Simulation summary

DFT-r2SCAN gives the (010) surface of MgZn2O3 (Cmc21) an adsorption energy of the undissociated H₂ molecule with the r²SCAN meta-GGA of -0.22 eV.

DFT-r2SCAN gives the (110) surface plane of Bi₂(SeO₃)₂(SeO₄) (C2/c) an adsorption energy of the undissociated H₂ molecule with the r²SCAN meta-GGA of -0.06 eV.